TmIr2 in Fd-3m, (111) surface, ending in half a plane of Ir over Tm by r2SCAN -> outer atoms move out from slab middle (Ir) -0.07 Å
Ag2CuSbTe4 in I-42m by r2SCAN+rVV10 -> bulk over shear modulus 4.07, longitudinal sound speed 3.26 km/s, transverse sound speed 1.40 km/s, mean sound speed 1.58 km/s, Debye temperature 151 K, minimum lattice thermal conductivity 0.34 W/(m K)
C11H19NO8 in P21 by r2SCAN+rVV10 shifted to the HSE06 gap -> onset of direct absorption at 1 per μm 4.74 eV, calculated onset above band gap 0.02 eV, onset of direct absorption at 10 per μm 4.74 eV, direct absorption at 589 nm 0.00 per μm, efficiency of an ideal solar cell 0.5 μm thick by direct absorption 0.0 %
La2RhCuGe2 in P-6m2 by r2SCAN -> field gradient Vzz (Cu) 6.03 ×10²¹ V/m², field gradient's asymmetry (Cu) 0.00, quadrupole coupling size (Cu) 32.1 MHz, highest NQR line (Cu) 16.0 MHz
Al5Sb3Po3 in Pmm2 by r2SCAN shifted to the HSE06 gap + spin-orbit coupling -> calculated onset above band gap 0.34 eV, onset of direct absorption at 10 per μm 2.14 eV, direct absorption at 589 nm 9.0 per μm, efficiency of an ideal solar cell 0.5 μm thick by direct absorption 15.3 %
La2Ta2O7Br2 in C2/m by r2SCAN -> net magnetic moment 0.00 μB/atom
MoN in P6_3/mmc, +1.5% uniaxial strain along [0001], other dimensions held by HSE06 -> calculated band gap 0.00 eV; vs expt.: unstrained MoN (hexagonal, ordered, P63mc): band gap = 0 eV (a metal, no gap)
K5MnCl8 in Cmmm by r2SCAN+U+rVV10 -> formation energy -1.94 eV/atom
La6Sb2PSe3 in C2/m by r2SCAN+rVV10 -> states at Fermi level with spin-orbit coupling 0.39 per eV per atom
CaPdAgIn in F-43m by r2SCAN -> electrons per atom (filled shells, In 5p) 2.7, band centre from the Fermi level (filled shells, In 5p) -2.33 eV
VNiRh2 in R-3m by r2SCAN -> site moments (Ni) 0.50 μB, site moments (Rh) 0.14 μB
Ca3MgSe4 in Cmmm by HSE06 -> calculated least direct gap 3.11 eV
La2Zn4InSi3 in P-4m2 by r2SCAN -> interband ε2 (3 eV) 19, interband ε2 (5 eV) 7.6
Ba2NCl in R-3m by r2SCAN+rVV10 -> energy above hull 0.0 meV/atom, cohesive energy 4.30 eV/atom, density 4.93 g/cm³
CsLiHgTe2 in I-4m2 by PET-MAD-S 1.6 (machine-learned potential) -> elastic constant C44 11.31 GPa, Poisson's ratio (Hill average) 0.240, longitudinal speed of sound in a polycrystal 2.474 km/s, transverse speed of sound in a polycrystal 1.446 km/s, elastic Debye temperature 147.1 K
TiGeO4 in Cmmm by PBEsol (remark: doubtful) -> static dielectric constant 65.5